Computed values

Calculations on AlTaSi (space group P3₂12) with GGA-PBEsol yield a volume of 15 Å³/atom. With r2SCAN+rVV10, we obtain for Al₂GaP₂Sb (space group Imm2) a volume of 23 Å³/atom.